Computed values

| Formula | Symmetry | Functional | Result |
|---|---|---|---|
| YScO4H2 | R-3m | r2SCAN | unit-cell volume (hexagonal axes) 266.4 Å³; number of atoms in the cell 24; volume per atom 11.10 Å³ |
| beryllium carbide | Fm-3m | PET-OMat-S (machine-learned potential) | unit-cell volume (12 atoms) 81.34 Å³ |
| Li2ZnThTe4 | P2/m | HSE06 | unit-cell volume (8 atoms) 224.2 Å³; volume per atom 28.03 Å³ |
| MgYZn2Ga | I-4m2 | PBEsol | unit-cell volume (10 atoms) 187.6 Å³ |
| RuCo4Ga3 | P4/mmm | SOGGA11 | unit-cell volume 100.2 Å³; number of formula units Z 1 |
| Sn4Ge3C | P-43m | PET-OMAD-S (machine-learned potential) | unit-cell volume (Z = 1) 199.2 Å³ |
| Sc3Cu4Ge4 | Immm | r2SCAN | unit-cell volume (Z = 2) 346.1 Å³; volume per atom 15.73 Å³ |
| tetragonal SrC2 | I4/mmm | revPBE+D3 | unit-cell volume 113.4 Å³; number of formula units Z 2 |
| Mg2GeSe4 | I-42m | r2SCAN | unit-cell volume 387.5 Å³; number of formula units Z 2 |
| ZnPdPtSi2 | C2 | PET-OMat-S (machine-learned potential) | unit-cell volume 163.6 Å³; number of formula units Z 2 |
| BaPdSiGe2 | I4mm | PBEsol | unit-cell volume (10 atoms) 204.3 Å³; volume per atom 20.43 Å³ |
| Bi2CrO5 | Cmc21 | PBE+U | unit-cell volume (32 atoms) 488.0 Å³ |
| Cs6OPo2 | P-3m1 | r2SCAN+D3(BJ) | unit-cell volume (9 atoms) 393.2 Å³ |
| Cd3ZnTe3Se | Amm2 | PET-OMAD-S+D3(BJ) (machine-learned potential) | unit-cell volume (16 atoms) 479.2 Å³; volume per atom 29.95 Å³ |
| Li2HfWO6 | R3 | PET-MAD-S 1.6 (machine-learned potential) | unit-cell volume (hexagonal axes) 317.1 Å³; number of atoms in the cell 30 |
| CdB2SiO6 | R-3 | SevenNet-0 (machine-learned potential) | unit-cell volume (hexagonal axes, Z = 3) 284.4 Å³ |